crystal  space group  case  method  remark  result
Ag2CdZn3Ga2S8  P1  Cd vacancy, in the growth that favours it most  r²SCAN with HSE06 band edges  further charges may be stable  E_form (EF at midgap) 1.21 eV
Ga8Au2Pd  C2/m  -  r2SCAN  -  NN Ga–Ga separation 2.52 Å; first-neighbor distance r(Pd–Ga) 2.53 Å; first-neighbor distance r(Au–Ga) 2.63 Å
MgKHF2  Pmma  -  G₀W₀@r²SCAN  -  calculated smallest vertical QP gap minus fundamental QP gap (G₀W₀ without e–h interaction) 0.00 eV
Rh2PuSi2  I4/mmm  -  r2SCAN  -  density of states at the Fermi level 0.52 per eV per atom
ZnV4C2Sb  P-6m2  -  PBEsol  -  volume 12.4 Å3/atom
BiY2O2  I4/mmm  +1.5% uniaxial strain along [100]  r2SCAN  doubtful: the k-mesh, or the interpolation on it, may be too coarse  ΔE vs. the undeformed cell 0.672 meV/atom; tension-positive uniaxial stress 0.984 GPa
NbTa2  I4/mmm  -  PET-MAD-S 1.6 (machine-learned potential)  -  bulk modulus B0 125 GPa
RuY2B10  Pbam  -  r2SCAN  -  density of states at the Fermi level 0.094 per eV per atom